Simulation summary

a-In₀.₈Ti₀.₂O₁.₆ deposited on GaN; r2SCAN with hybrid band edges (remark: a learned potential made the glass); valence band offset (barrier for holes from GaN into In₀.₈Ti₀.₂O₁.₆) 1.059 eV
Eu₂TiO₅ (europium titanium oxide) [Pnma]; r2SCAN; modulus of elasticity in shear 61.2 GPa; modulus of elasticity in tension 160 GPa; Poisson's ratio ν 0.30; density 6.36 g/cm^3; bulk modulus B 136 GPa; Ranganathan–Ostoja-Starzewski anisotropy index 0.29
CS2 [P42/mnm], at 2 GPa; LDA; atomic volume 19.1 Å³/atom
Hf₂TcIr intermetallic [Fm3̄m]; r2SCAN; wavelength of the dip in R(λ) 430 nm; reflectance at the dip 48 %
Ta₃Al electrode on a-HfSiO₄; r2SCAN (remark: a learned potential made the glass; this method failed a lab check: effective work function on HfO₂); metal gate effective work function 4.088 eV
FeIn₂PuO₈ (iron indium plutonium oxide) [Cmmm]; r2SCAN+U; me* 3.20 m_e
Sr₇Zr(BO₃)₆ [R3̄], Be_B; r2SCAN with HSE06 band edges; (1+/0) charge transition level above the VBM 0.65 eV; (1+/0) charge transition level below the CBM 5.22 eV; (0/1-) charge transition level above the VBM 1.50 eV; (0/1-) charge transition level below the CBM 4.36 eV
Sm₃RuO₇ (samarium ruthenium oxide) [Amm2]; r2SCAN; Pugh ratio (K/G) 1.82; speed of longitudinal sound waves 5.43 km s⁻¹; transverse acoustic velocity 3.05 km s⁻¹; vm 3.40 km s⁻¹; ΘD 425 K; minimum phonon thermal conductivity 1.1 W m-1 K-1